Calculated properties

When CoAl$_4$As$_4$Se (space group R3m, rhombohedral) is calculated with DFT (r2SCAN), the unit-cell volume (hexagonal axes, Z = 3) is 680.3 Å³.
When Sc$_2$Ni$_2$Zn (space group Immm, orthorhombic) is calculated with DFT (r2SCAN), the unit cell volume is 156.5 Å³ and the number of formula units Z is 2.
When ZnB2C8N8 (space group P-3m1) is calculated with r2SCAN+D3(BJ), the unit cell volume is 283.0 Å³ and the number of formula units Z is 1.
We ran PET-OMat-S (machine-learned potential) on ThAg$_2$ (space group P6/mmm, hexagonal) and found that its unit cell volume is 69.69 Å³ and its number of formula units Z is 1.
We ran DFT (PBEsol) on Ca$_2$Pb$_7$F$_{18}$ (space group P4$_2$/mnm, tetragonal) and found that its unit cell volume (Z = 2) is 875.9 Å³.
When PO$_2$ (space group Im-3, cubic) is calculated with r2SCAN+D3(BJ), the cell volume V (Z = 12) is 513.5 Å³.
When CuFe$_5$Se$_8$ (space group F-43m, cubic) is calculated with DFT (r2SCAN) (remark: doubtful: the cell isn't fully relaxed), the cell volume (56 atoms) is 1089 Å³ and the volume per atom is 19.44 Å³.
When orthorhombic Cu$_2$GeSe$_3$ (space group Imm2, orthorhombic) is calculated with SG4, the unit cell volume is 253.3 Å³ and the number of formula units Z is 2.